First-principles data

Within r2SCAN, HfTi5In4 [P4/mmm] is found to have a net moment of 0.00 μB/formula unit.
Within PBE+U, K$_2$Na$_6$Mn$_5$O$_{10}$ [Cm] (remark: another spin order may be lower) is found to have a net moment of 17.0 μB/formula unit.